Calculated properties

- Sc3Ni4Ge2Si2 in Immm: GGA-PBE volume of the unit cell 323.0 Å³, number of formula units Z 2, volume per atom 14.68 Å³
- BaLaCa2Pt in P4/mmm: r2SCAN meta-GGA volume of the unit cell (Z = 1) 194.9 Å³
- tetragonal GePtY in I4$_{1}$md, no. 109: r2SCAN meta-GGA volume of the unit cell (12 atoms) 250.3 Å³
- orthorhombic CoNiPt$_{2}$ in Pmmm, no. 47: PET-OMat-S (machine-learned potential) volume of the unit cell 53.50 Å³, number of formula units Z 1
- C14 Ni$_{3}$SiTa$_{2}$: r2SCAN meta-GGA volume of the unit cell 154.0 Å³, number of formula units Z 2
- tetragonal CoSi$_{2}$Ti$_{2}$ in P4/mbm, no. 127: r2SCAN meta-GGA volume of the unit cell 135.9 Å³, number of formula units Z 2, volume per atom 13.59 Å³
- monoclinic Cu$_{6}$In$_{2}$Pd$_{6}$Sn in C2/m, no. 12: GGA-PBEsol volume of the unit cell 432.1 Å³, number of atoms in the cell 30, volume per atom 14.40 Å³
- Co5Al7 in Amm2: MACE-MPA-0 (machine-learned potential) volume of the unit cell (Z = 2) 307.1 Å³